Computed values

Calculations on Na$_2$Ag$_3$Cl$_8$ (C2/m) with r2SCAN+rVV10 (remark: may be too low, without LO-TO splitting) yield a maximum phonon frequency of 296 cm-1. With r2SCAN+rVV10, we obtain for Bi$_3$InS$_6$ (R3m) a maximum phonon frequency of 299 cm-1, a highest zone-centre LO frequency of 279 cm-1, an arithmetic mean of the phonon frequencies of 155 cm-1, a Debye temperature θ$_D$ from the average phonon frequency of 298 K, a maximum phonon gap of 0 cm-1 and a zero-point energy of 28.9 meV/atom. With r²SCAN, we obtain for Co$_2$GeS$_4$ (Fd-3m) a maximum phonon frequency of 341 cm-1, an arithmetic mean of the phonon frequencies of 224 cm-1, a Debye temperature θ$_D$ from the average phonon frequency of 430 K, a maximum phonon gap of 0 cm-1, a zero-point energy of 41.7 meV/atom and a c$_V$(298 K) of 0.493 J/g·K. With r2SCAN+rVV10, we obtain for Ba2MnS3 (Pnma) a maximum phonon frequency of 322 cm-1, an arithmetic mean of the phonon frequencies of 162 cm-1, a Debye temperature θ$_D$ from the average phonon frequency of 310 K, a maximum phonon gap of 10 cm-1, a zero-point energy of 30.1 meV/atom and a c$_V$(298 K) of 0.331 J/g·K. With r2SCAN+rVV10, we obtain for Rb$_2$SnAs$_2$ (Ibam) a maximum phonon frequency of 237 cm-1, an arithmetic mean of the phonon frequencies of 105 cm-1, a Debye temperature θ$_D$ from the average phonon frequency of 201 K, a maximum phonon gap of 19 cm-1, a zero-point energy of 19.5 meV/atom and a c$_V$(298 K) of 0.276 J/g·K. Calculations on MgZn2O3 (Imm2) with r²SCAN yield a maximum phonon frequency of 638 cm-1, a highest zone-centre LO frequency of 638 cm-1, an arithmetic mean of the phonon frequencies of 348 cm-1, a Debye temperature θ$_D$ from the average phonon frequency of 668 K, a maximum phonon gap of 16 cm-1 and a zero-point energy of 64.8 meV/atom. Calculations on Ba$_2$Mn(BO$_3$)$_2$ (R-3m) with r2SCAN+U yield a maximum phonon frequency of 1318 cm-1, a highest zone-centre LO frequency of 1318 cm-1, an arithmetic mean of the phonon frequencies of 437 cm-1, a Debye temperature θ$_D$ from the average phonon frequency of 838 K, a maximum phonon gap of 250 cm-1 and a zero-point energy of 81.2 meV/atom. Calculations on Mg$_2$ZnTe$_3$ (Cc) with r2SCAN+rVV10 yield a maximum phonon frequency of 286 cm-1, a highest zone-centre LO frequency of 286 cm-1, an arithmetic mean of the phonon frequencies of 149 cm-1, a Debye temperature θ$_D$ from the average phonon frequency of 287 K, a maximum phonon gap of 59 cm-1 and a zero-point energy of 27.8 meV/atom. Calculations on high-temperature GeSe$_2$ with r2SCAN+rVV10 yield a maximum phonon frequency of 335 cm-1, a highest zone-centre LO frequency of 335 cm-1, an arithmetic mean of the phonon frequencies of 160 cm-1, a Debye temperature θ$_D$ from the average phonon frequency of 308 K, a maximum phonon gap of 30 cm-1 and a zero-point energy of 29.8 meV/atom. With r²SCAN, we obtain for AgHgAsS3 (Cc) a maximum phonon frequency of 372 cm-1, a highest zone-centre LO frequency of 372 cm-1, an arithmetic mean of the phonon frequencies of 164 cm-1, a Debye temperature θ$_D$ from the average phonon frequency of 315 K, a maximum phonon gap of 25 cm-1 and a zero-point energy of 30.5 meV/atom. With r²SCAN, we obtain for Ag$_2$SiS$_3$ (P2$_1$/c) a maximum phonon frequency of 592 cm-1, an arithmetic mean of the phonon frequencies of 211 cm-1, a Debye temperature θ$_D$ from the average phonon frequency of 404 K, a maximum phonon gap of 90 cm-1, a zero-point energy of 39.2 meV/atom and a c$_V$(298 K) of 0.390 J/g·K. With r²SCAN, we obtain for Ca2LaTaO6 (Pc) a maximum phonon frequency of 758 cm-1, a highest zone-centre LO frequency of 755 cm-1, an arithmetic mean of the phonon frequencies of 314 cm-1, a Debye temperature θ$_D$ from the average phonon frequency of 602 K, a maximum phonon gap of 69 cm-1 and a zero-point energy of 58.4 meV/atom.